Within PET-OMAD-S (machine-learned potential), AgBaAs (space group P6̄m2) is found to have a lowest optical phonon at the zone centre (negative if imaginary) of 71.47 cm⁻¹, a mean linear thermal expansion coefficient at 300 K of 16.93 10⁻⁶/K, a thermal expansion coefficient across the c axis at 300 K of 11.17 10⁻⁶/K, a thermal expansion coefficient along the c axis at 300 K of 28.44 10⁻⁶/K, a mean Grüneisen parameter at 300 K of 1.605 and a heat capacity at constant pressure at 300 K of 74.91 J/(mol K).

RbTe (space group Pbam) was studied in PET-OMAD-S (machine-learned potential), where its lowest optical phonon at the zone centre (negative if imaginary) equals 16.98 cm⁻¹, its mean linear thermal expansion coefficient at 300 K equals 43.45 10⁻⁶/K, its mean Grüneisen parameter at 300 K equals 1.746, its heat capacity at constant pressure at 300 K equals 52.66 J/(mol K) and its entropy at 298.15 K equals 107.76 J/(mol K).

Within PET-OMAD-S (machine-learned potential), AgIn3As2Te2 (space group P-4m2) is found to have a lowest optical phonon at the zone centre (negative if imaginary) of 33.37 cm⁻¹, a mean linear thermal expansion coefficient at 300 K of 7.899 10⁻⁶/K, a mean Grüneisen parameter at 300 K of 0.849, a heat capacity at constant pressure at 300 K of 193.76 J/(mol K) and an entropy at 298.15 K of 347.60 J/(mol K).

Within GGA-PBEsol, ordered PbSe₀.₅Te₀.₅ (space group R3̄m) is found to have a lowest optical phonon at the zone centre (negative if imaginary) of 47.82 cm⁻¹, a mean linear thermal expansion coefficient at 300 K of 18.02 10⁻⁶/K, a mean Grüneisen parameter at 300 K of 2.000, a heat capacity at constant pressure at 300 K of 50.86 J/(mol K) and an entropy at 298.15 K of 104.46 J/(mol K).

Within GGA-PBEsol, MoB4 (space group P63/mmc) is found to have a lowest optical phonon at the zone centre (negative if imaginary) of 132.4 cm⁻¹, a mean linear thermal expansion coefficient at 300 K of 4.153 10⁻⁶/K, a mean Grüneisen parameter at 300 K of 1.217, a heat capacity at constant pressure at 300 K of 71.70 J/(mol K) and an entropy at 298.15 K of 48.560 J/(mol K). Measurements on MoB4 (phase not stated) find a linear thermal expansion coefficient of 6.5 10⁻⁶/K.

Within r²SCAN, ZrAuGa (space group F4̄3m) is found to have a lowest optical phonon at the zone centre (negative if imaginary) of 165.4 cm⁻¹, a mean linear thermal expansion coefficient at 300 K of 8.001 10⁻⁶/K, a mean Grüneisen parameter at 300 K of 1.614, a heat capacity at constant pressure at 300 K of 72.15 J/(mol K) and an entropy at 298.15 K of 106.41 J/(mol K).

Within GGA-PBEsol, ordered In₀.₅Al₀.₅N (space group P3m1) is found to have a lowest optical phonon at the zone centre (negative if imaginary) of 142.9 cm⁻¹, a mean linear thermal expansion coefficient at 300 K of 3.636 10⁻⁶/K, a thermal expansion coefficient across the c axis at 300 K of 4.296 10⁻⁶/K, a thermal expansion coefficient along the c axis at 300 K of 2.315 10⁻⁶/K, a mean Grüneisen parameter at 300 K of 0.768 and a heat capacity at constant pressure at 300 K of 35.68 J/(mol K).

tantalum tetratelluride (TaTe₄) (space group P4/mcc) was studied in GGA-PBEsol, where its lowest optical phonon at the zone centre (negative if imaginary) equals 56.89 cm⁻¹, its heat capacity at constant pressure at 300 K equals 122.70 J/(mol K) and its entropy at 298.15 K equals 218.65 J/(mol K).

Within r²SCAN, BeS (space group P42/mnm) is found to have a lowest optical phonon at the zone centre (negative if imaginary) of 71.92 cm⁻¹, a mean linear thermal expansion coefficient at 300 K of 5.665 10⁻⁶/K, a mean Grüneisen parameter at 300 K of 0.751, a heat capacity at constant pressure at 300 K of 37.02 J/(mol K) and an entropy at 298.15 K of 31.62 J/(mol K). As measured, BeS (F-43m) has a heat capacity of 34 J/(mol K) (298 K). As measured, BeS (cubic, F-43m) has a standard entropy of 34 J/(mol K).

silver indium ditelluride (AgInTe₂) (space group P4̄m2) was studied in r²SCAN, where its lowest optical phonon at the zone centre (negative if imaginary) equals 30.65 cm⁻¹, its mean linear thermal expansion coefficient at 300 K equals 6.896 10⁻⁶/K, its mean Grüneisen parameter at 300 K equals 0.737, its heat capacity at constant pressure at 300 K equals 97.88 J/(mol K) and its entropy at 298.15 K equals 191.48 J/(mol K). In experiments on AgInTe2 (I-42d), the linear thermal expansion coefficient is 5.5 10⁻⁶/K.

Within PET-OMAD-S (machine-learned potential), Y₂PtAu (space group Fm3̄m) is found to have a lowest optical phonon at the zone centre (negative if imaginary) of 43.29 cm⁻¹, a mean linear thermal expansion coefficient at 300 K of 13.78 10⁻⁶/K, a mean Grüneisen parameter at 300 K of 2.279, a heat capacity at constant pressure at 300 K of 100.36 J/(mol K) and an entropy at 298.15 K of 193.04 J/(mol K).

Within r²SCAN, ordered AlP₀.₅As₀.₂₅Sb₀.₂₅ (space group I4̄) is found to have a lowest optical phonon at the zone centre (negative if imaginary) of 103.9 cm⁻¹, a mean linear thermal expansion coefficient at 300 K of 3.758 10⁻⁶/K, a mean Grüneisen parameter at 300 K of 0.560, a heat capacity at constant pressure at 300 K of 43.02 J/(mol K) and an entropy at 298.15 K of 49.32 J/(mol K).

GaAl₂N₃ (space group Cmc2₁) was studied in PET-OMAD-S (machine-learned potential), where its lowest optical phonon at the zone centre (negative if imaginary) equals 168.5 cm⁻¹, its mean linear thermal expansion coefficient at 300 K equals 3.417 10⁻⁶/K, its mean Grüneisen parameter at 300 K equals 0.782, its heat capacity at constant pressure at 300 K equals 97.80 J/(mol K) and its entropy at 298.15 K equals 74.76 J/(mol K).

Within r²SCAN, WMn₂Si (space group Fm3̄m) is found to have a lowest optical phonon at the zone centre (negative if imaginary) of 202.3 cm⁻¹, a mean linear thermal expansion coefficient at 300 K of 6.029 10⁻⁶/K, a mean Grüneisen parameter at 300 K of 1.786, a heat capacity at constant pressure at 300 K of 88.16 J/(mol K) and an entropy at 298.15 K of 90.12 J/(mol K).

InGaSb2 (space group C222) was studied in GGA-PBEsol, where its lowest optical phonon at the zone centre (negative if imaginary) equals 22.99 cm⁻¹, its mean linear thermal expansion coefficient at 300 K equals 20.83 10⁻⁶/K, its mean Grüneisen parameter at 300 K equals 2.200, its heat capacity at constant pressure at 300 K equals 103.08 J/(mol K) and its entropy at 298.15 K equals 200.36 J/(mol K).

ordered Ga₀.₂₅Al₀.₇₅P₀.₂₅Sb₀.₇₅ (space group Pm) was studied in GGA-PBEsol, where its lowest optical phonon at the zone centre (negative if imaginary) equals 53.10 cm⁻¹, its mean linear thermal expansion coefficient at 300 K equals 4.691 10⁻⁶/K, its mean Grüneisen parameter at 300 K equals 0.592, its heat capacity at constant pressure at 300 K equals 45.36 J/(mol K) and its entropy at 298.15 K equals 63.02 J/(mol K).